compound	space group	system	theory	result
SnAu2H8	P-1, No. 2	+0.8% strain applied along the [100] axis	r2SCAN+D3(BJ)	d_max from Au to its first coordination shell 2.009 angstrom; average strain perpendicular to the loading direction -0.147 %
RhAuCu4	Pmmm	+3% biaxial strain in the (001) plane	r2SCAN	d_max from Au to its first coordination shell 2.846 angstrom; relative change in the (001) interplanar spacing -3.815 %